{"formula": "CrRhTiO6", "sg": "P42nm", "xc": "r²SCAN+U", "average partial charge on chromium by Bader partitioning [e]": 2.06, "average partial charge on rhodium by Bader partitioning [e]": 1.74, "average partial charge on titanium by Bader partitioning [e]": 2.41, "average partial charge on oxygen by Bader partitioning [e]": -1.03}
{"formula": "HoBiO3", "sg": "R3c", "xc": "DFT (r2SCAN)", "atomic volume [Å³ per atom]": 15.7}
{"formula": "Pt2Ag3", "sg": "I4/mmm", "case": "(101) face, 8.3 Å film", "xc": "DFT (r2SCAN)", "work function [eV]": 4.69}
{"formula": "VCrCoPt", "sg": "Pmmm", "xc": "DFT (r2SCAN)", "density of states at the Fermi level with spin-orbit coupling [per eV per atom]": 0.88, "binding energy per atom relative to free atoms (SOC included) [eV atom⁻¹]": 4.70}
{"formula": "Cd2TiO4", "sg": "Fd-3m", "xc": "hybrid DFT (HSE06)", "theoretical smallest direct gap [eV]": 3.93, "theoretical electronic band gap Eg with SOC included [eV]": 3.92}
{"formula": "ordered SnS1.5Se0.5", "sg": "C2", "xc": "DFT (r2SCAN)", "a [Å]": 11.61, "lattice parameter b [Å]": 5.913, "cell parameter along the c axis [Å]": 6.003}
{"formula": "Al3TaN4", "sg": "P3m1", "case": "(11-20) surface", "xc": "DFT (r2SCAN)", "work function [eV]": 3.87}
{"formula": "hexagonal YGaO3", "sg": "P63cm", "case": "substitutional Nb on the Ga site, 1 in 6", "xc": "DFT (PBEsol)", "energy of substitution [eV]": -0.13}
{"formula": "C12H28Cd3N30O2", "sg": "C2", "xc": "r²SCAN+rVV10 shifted to the HSE06 gap", "static refractive index n(0)": 1.74, "high-frequency dielectric constant ε∞": 3.04, "589 nm refractive index": 1.77, "zero-frequency electronic birefringence Δn(0)": 0.132, "optical anisotropy Δn (589 nm)": 0.139, "Abbe number": 38}
{"formula": "TaAl3", "sg": "Pm-3m", "xc": "EAM (force field)", "remark": "without LO-TO splitting", "maximum zone-center phonon frequency (no LO-TO splitting) [1/cm]": 292}
{"formula": "BaAcAlS4", "sg": "P21/m", "xc": "r²SCAN+rVV10", "average partial charge on barium by Bader partitioning [e]": 1.54, "average partial charge on aluminum by Bader partitioning [e]": 2.34, "average partial charge on actinium by Bader partitioning [e]": 2.09, "average partial charge on sulfur by Bader partitioning [e]": -1.49}
{"formula": "CoCuAs", "sg": "P4/nmm", "xc": "PBEsol+DMFT", "largest long-lived d-shell local moment in the paramagnetic state [μB]": 0.241, "max. instantaneous d moment [μB]": 1.405, "mass enhancement m*/m": 1.355}
{"formula": "NaSmCoWO6", "sg": "P21", "case": "at 300 K", "xc": "r²SCAN+U", "cutoff frequency for 50% of the phonon heat transport [1/cm]": 50, "cutoff frequency for 90% of the phonon heat transport [1/cm]": 143}
{"formula": "Ba2LaGaS5", "sg": "Pbcm", "xc": "DFT (r2SCAN)", "net spin moment [μB/atom]": 0.00}
{"formula": "sillenite-type Bi12VO20", "case": "neutral O vacancy defect, site 24f at 0.01 0.37 0.25, O-rich", "xc": "r²SCAN+U", "unrelaxed defect formation energy [eV]": 3.66, "total moment difference (final − initial) [μB]": 0.0}
{"formula": "HfMnAl", "sg": "Amm2", "xc": "PBEsol+DMFT at 600 K with a fixed double counting, paramagnetic", "DMFT spectral gap in the paramagnetic state [eV]": 0.0, "highest DMFT-calculated instantaneous local moment along the quantization axis [μB]": 2.79, "long-time μ_loc (DMFT) [μB]": 2.17}